Simulation summary

Task: estimate the rVV10+U result for cubic BaFeO3.
Answer: cell volume 64.78 Å³ and number of atoms in the cell 5

Task: estimate the r2SCAN+rVV10 result for rhombohedral LiPSeZn2 in R3m.
Answer: cell volume (hexagonal axes, Z = 3) 273.4 Å³